| formula | space group | system | functional | remark | result |
|---|---|---|---|---|---|
| Fd-3m Pd13Te3(100) on Fm-3m TaN(100) | - | - | r2SCAN+rVV10 | - | ideal work of separation (W_sep) 2.44 J/m2; shortest distance across the interface 2.41 Å; contact potential difference Φ(Pd13Te3) − Φ(TaN) 1.65 eV |
| LaAg5Cl8 | I-4 | - | r2SCAN | - | dNN(Ag–Cl) 2.64 Å; dNN(La–Cl) 2.81 Å |
| BiSb3Te6 | P2_1/m | V(Te) center, Wyckoff site 2e at 0.57, 0.25, 0.89, growth conditions giving the lowest defect formation energy | r2SCAN+rVV10 with HSE06 band edges | further charges may be stable | formation energy with the Fermi level at midgap 1.46 eV |
| Ba2Mn2As2O | C2/m | (20-1) facet, As-terminated, with Mn beneath, from the bulk band edges | r2SCAN | - | surface ionization potential 4.38 eV |
| rock-salt KCl | Fm-3m | O substituting for Cl, 6.25% O | LDA | - | total spin magnetic moment of the cell 1 μB; maximum spin magnetic moment on a single atom 1.004 μB |
| La2Ni4CuSb3 | P-4m2 | - | r2SCAN | - | unscreened Drude plasma frequency ħω_p 3.17 eV; minimum unscreened ħω_p over polarizations 1.88 eV; ħω of the lowest plasmon 13.85 eV; αs (opaque sample) 49 %; visible transmittance T_vis at a film thickness of 10 nm 32 %; width of the hyperbolic region 0.00 eV |
| NaBeSb | P6_3/mmc | XPS Be 1s signal | HSE06 | - | EB measured from E_VBM 112.06 eV |
| caustic potash | P2_1/c | - | HSE06 | - | calculated band gap 5.44 eV |
| ZrTiTe3 | P2_1/m | - | r2SCAN+rVV10 | - | dNN(Ti–Te) 2.70 Å; dNN(Zr–Te) 2.86 Å |
| GaCrO3 | C2/c | - | r2SCAN+U | - | distance to the convex hull 1 meV/atom; D_calc 5.35 g/cc |
| Cu3Nb2S8 | P-3m1 | in the Pd3Nb2S8 lattice | r2SCAN+rVV10 | - | total magnetic moment per atom 0.23 μ_B/atom |
| Si0.03125Ge0.96875/Si0.25Ge0.75 on Si0.25Ge0.75(001) | - | - | HSE06 + SOC | - | electron barrier from Si0.03125Ge0.96875 into Si0.25Ge0.75 -0.0373 eV; hole barrier from Si0.03125Ge0.96875 into Si0.25Ge0.75 0.223 eV; calculated energy gap of Si0.03125Ge0.96875 0.739 eV; calculated energy gap of Si0.25Ge0.75 0.925 eV |
| Ag2CdSnSe2S2 | Fmm2 | hole carriers | r2SCAN + SOC | The undoped crystal's own electrons and holes change the coefficient by 10 μV/K or more up to 10¹⁹ per cm³ at 600 K and up to 10²⁰ at 900 K, and the second set's often at heavier doping and lower temperature too. Those values, of which some even have their sign reversed, hang on the gap, and on giving electrons and holes the same relaxation time. r2SCAN usually makes a gap too narrow. HSE06 gives these bands a gap of 0.91 eV | highest power factor normalised by the relaxation time at 300 K with a Seebeck coefficient of magnitude no less than 100 microvolts per K 12 ×10¹⁰ W/(m K² s) |
| ordered Cd0.5Zn0.5Se | Pmn2_1 | Li(Cd) center | r2SCAN+rVV10 with HSE06 band edges | - | (-1/0) CTL above the VBM 0.07 eV; (-1/0) CTL below the CBM 1.78 eV |
| Ni4Sn3Sb9 | Cm | - | r2SCAN | - | number of 3d electrons per nickel atom in filled states 8.9; mean energy of the filled nickel 3d states measured from the Fermi level -2.60 eV; number of 5s electrons per tin atom in filled states 1.6; mean energy of the filled tin 5s states measured from the Fermi level -7.09 eV; number of 5p electrons per tin atom in filled states 2.6; mean energy of the filled tin 5p states measured from the Fermi level -2.99 eV |
| HfV2O6 | C2/m | - | Meep, on r2SCAN+U with the gap of HSE06 | - | wire-grid PER at 193 nm 29.6 dB; transmittance of the wire-grid polariser at a wavelength of 193 nm 22 % |
| Ni5O8 | Imm2 | - | HSE06 | - | magnitude of the largest Ni magnetic moment within atomic spheres 1.68 μB; magnitude of the largest O magnetic moment within atomic spheres 0.13 μB |
| monoclinic ZrTe3(001) grown on tetragonal InGaAs2(100) [zincblende (110)] | - | - | r2SCAN+rVV10 | this method failed a lab check: work of separation | ideal work of separation (W_sep) 0.420 J/m2 |
| Cu2Sb/c-BN(001) Schottky contact | - | - | r2SCAN with HSE06 band edges | this method failed its lab check | barrier height ΦBn 3.38 eV; barrier height ΦBp 2.41 eV |
| Fe2P-type Pt2Ge | P-62m | - | RPBE | - | heat of formation -0.34 eV/atom |
| Pt2AuGa | P4/mmm | - | r2SCAN | - | heat of formation -0.35 eV/atom |
| U2PdGa3 | P6/mmm | - | r2SCAN | - | heat of formation -0.47 eV/atom |
| La2Ni15Al2 | R-3m | - | r2SCAN | - | number of 5d electrons per lanthanum atom in filled states 2.5; mean energy of the filled lanthanum 5d states measured from the Fermi level -2.82 eV; number of 4f electrons per lanthanum atom in filled states 0.2; mean energy of the filled lanthanum 4f states measured from the Fermi level -1.83 eV; number of 3d electrons per nickel atom in filled states 8.8; mean energy of the filled nickel 3d states measured from the Fermi level -2.02 eV |
| TiMoAs4 | Cm | - | r2SCAN | - | elastic tensor component C46 12.5 GPa |
| NbAg4 | I4/m | in the NbPd4 lattice | PBEsol | - | mean density of states in a window of roughly ±0.2 eV centred on EF 0.978 states/eV per atom |
| gadolinium(III) hydride | P6_3/mmc | (0001) facet, H-terminated, with GdH beneath | r2SCAN | - | surface energy σ 0.60 J/m2 |
| Cs2Ag2BaCl6 | C2/m | - | HSE06 | - | calculated minimum direct band gap 4.56 eV; calculated band gap in the presence of spin-orbit coupling 4.42 eV |
| C4H18Cl6Hg3N2O2S2 | P-1 | conduction electrons | HSE06 + SOC | - | maximum S²σ/τ at 300 K 4.8 ×10¹⁰ W/(m K² s); maximum S²σ/τ at 600 K 10 ×10¹⁰ W/(m K² s); maximum S²σ/τ at 900 K 12 ×10¹⁰ W/(m K² s) |
| Cs2RhCl2F4 | I4/mmm | - | r2SCAN | - | site-averaged Rh spin moment (incl. induced contributions) 1 μB |
| Cs2TeF6 | P6_3mc | - | r2SCAN shifted to the HSE06 gap | - | ordinary-ray index of refraction at a wavelength of 589 nm 1.60; real part of the refractive index for E ∥ c at 589 nm 1.54 |
| Pt2CuAl | I4/mmm | - | PET-OMat-S (machine-learned potential) | - | lowest zone-center optical phonon frequency (negative if imaginary) 87.61 1/cm |
| C9H7N3O | C2/c | - | r2SCAN+rVV10 | - | dNN(H–N) 1.04 Å; dNN(C–H) 1.08 Å; dNN(C–O) 1.24 Å; dNN(C–N) 1.30 Å; dNN(C–C) 1.38 Å |